Formula, Symmetry, Method, Remark, ΔH_mix relative to PdTe5 (P2/m) and PdSe5 (P2/m) [meV atom⁻¹]
PdTe2Se3, Pm, r2SCAN, doubtful: the cell and its end members may not have kept one structure, -45.11